FeNiB2 (Amm2), double counting: fixed, bands: r2scan, kelvin: 600; r²SCAN+DMFT at 600 K with a fixed double counting, paramagnetic, with an assumed rate for phonons; ρ(T = 600 K) calculated within DMFT 120 uOhm cm
orthorhombic Fe<sub>4</sub>Ho<sub>3</sub>Ge<sub>4</sub> (Immm, #71); r²SCAN+DMFT at 600 K with a fixed double counting, paramagnetic, with an assumed rate for phonons; ρ(T = 600 K) calculated within DMFT 204 uOhm cm